First-principles data

Q: What does hybrid DFT (HSE06) give for MgIn2Se4 [I-42m]?
A: The computed band gap is 2.00 eV.

Q: What does N12 give for Hf5N3Si2 [R-3m] (keeping the Hf5Al2N3 lattice)?
A: The computed band gap is 0.00 eV.

Task: estimate the GW (G0W0 from HSE06) result for ordered Mg0.5Hg0.5SnAs2 [I-4].
Answer: computed band gap 0.56 eV

Task: estimate the hybrid DFT (HSE06) result for a randomly substituted solid solution of Pb0.244Zn0.756S [F-43m] (remark: The cell didn't keep the structure that is given, since its atoms moved up to 1.6 Å from their sites and it was strained by 4%, so its values are those of a distorted form).
Answer: computed band gap 2.47 eV

Task: estimate the hybrid DFT (HSE06) result for Ba2CePaS6 [P21/c].
Answer: computed band gap 2.92 eV

Task: estimate the hybrid DFT (HSE06) result for Br2Cl4NbRb2 [I4/mmm].
Answer: computed band gap 1.23 eV

Q: What does hybrid DFT (HSE06) give for Bi2MgO8Pb [P2]?
A: The computed band gap is 1.11 eV.

Q: What does r2SCAN+rVV10 give for C9H13NOS2 [P21/m]?
A: The computed band gap is 2.96 eV.